Na2CaTa2Nb2O8 (P2/m) was studied in r2SCAN meta-GGA, where its volume of the conventional unit cell equals 174.6 Å³ and its number of formula units Z equals 1. Ca2Pd2Pt6P (Amm2) was studied in r2SCAN meta-GGA, where its cell volume (Z = 2) equals 395.8 Å³. FKOPb (P4/nmm, No. 129) was studied in r2SCAN+rVV10, where its unit cell volume (Z = 2) equals 178.3 Å³. GeO8Si2Sn (P2/m, No. 10) was studied in DFT (PBEsol), where its volume of the unit cell equals 111.7 Å³ and its number of atoms in the cell equals 12. GaInMgP4Sn (I-4, No. 82) was studied in HSE06 hybrid DFT, where its unit cell volume (Z = 2) equals 381.8 Å³. Al2MgPd (Pnma, No. 62) was studied in r2SCAN meta-GGA, where its cell volume (32 atoms) equals 547.5 Å³. Within EAM (force field), Ag3Co3Cu (R3m, No. 160) is found to have a cell volume (hexagonal axes) of 295.2 Å³ and a number of atoms in the cell of 21. Within r2SCAN meta-GGA, Ca2CuLa2S12Sb4 (P1, No. 1) is found to have a cell volume of 498.3 Å³ and a number of formula units Z of 1. Within r2SCAN meta-GGA, Rb2Sn2O3 (R-3m) is found to have a conventional cell volume (hexagonal axes, Z = 3) of 489.7 Å³. Within DFT-LDA, H6PdRb2 (Fm-3m, No. 225) is found to have a volume of the conventional unit cell of 564.3 Å³, a number of atoms in the cell of 36 and a volume per atom of 15.67 Å³. Ca2GaIn3Te8 (Pm, No. 6) was studied in DFT (PBEsol), where its conventional cell volume equals 451.5 Å³ and its number of formula units Z equals 1. Within PET-OMAD-S (machine-learned potential), BaCaGe (Pnma, No. 62) is found to have a unit cell volume (Z = 4) of 384.0 Å³. Within DFT (PBE), Y2ScBN4 (Cm) is found to have a unit cell volume (Z = 2) of 277.6 Å³. AsSb3Sn2Zn2 (C2, No. 5) was studied in r2SCAN+rVV10, where its cell volume V (16 atoms) equals 471.2 Å³ and its volume per atom equals 29.45 Å³. HfNb2Mo (Cmmm) was studied in r2SCAN meta-GGA, where its cell volume (Z = 2) equals 146.6 Å³ and its volume per atom equals 18.33 Å³. Within r2SCAN meta-GGA, Ac5Br9C2 (P-1, No. 2) is found to have a volume of the conventional unit cell of 989.4 Å³ and a number of atoms in the cell of 32. Within DFT (PBE), Al4PAs3 (Cm) is found to have a cell volume (16 atoms) of 365.3 Å³. Within r2SCAN meta-GGA, Ge4Pd2Pt (R-3m, No. 166) is found to have a conventional cell volume (hexagonal axes, Z = 3) of 367.6 Å³. Within r2SCAN meta-GGA, TaIrGa5 (P4/mmm) is found to have a conventional cell volume (7 atoms) of 114.2 Å³ and a volume per atom of 16.32 Å³. AsFO (P21, No. 4) was studied in HSE06+D3(BJ), where its cell volume V equals 101.8 Å³ and its number of formula units Z equals 2. Be2Ir2Y (I4/mmm, No. 139) was studied in r2SCAN meta-GGA, where its cell volume (10 atoms) equals 149.4 Å³. AgNbO3 (Fd-3m, No. 227) was studied in r2SCAN meta-GGA, where its cell volume V (80 atoms) equals 1130 Å³. Within r2SCAN meta-GGA, CdSe2Zn (P3m1, No. 156) is found to have a volume of the conventional unit cell of 102.8 Å³ and a number of formula units Z of 1. Within r2SCAN meta-GGA, In3Pt2Tb3 (P-62m, No. 189) is found to have a unit-cell volume (Z = 1) of 186.9 Å³.